First-principles data

## YbVO3 (space group P-1)
r2SCAN+U results
net magnetization: 0.20 μB per atom

## Mn3FeAl4 (space group P4/mmm)
PBEsol+SOC results
net magnetization: 0.75 μB per atom

## AgSbTeO6 (space group Pna21)
r2SCAN results
net magnetization: 0.00 μB per atom

## Magnéli phase V5O9
r2SCAN+U results
net magnetization: 0.50 μB per atom

## In2P3N7 (space group C2/c)
r2SCAN results
net magnetization: 0.00 μB per atom

## Pt4Ge3Sb2Te3 (space group R3)
r2SCAN+rVV10 results
net magnetization: 0.00 μB per atom

## Ta3MnO8 (space group Cm), in the V3MnO8 lattice
r2SCAN results
net magnetization: 0.33 μB per atom

## K2Ca2NClF2 (space group R-3m)
r2SCAN results
net magnetization: 0.00 μB per atom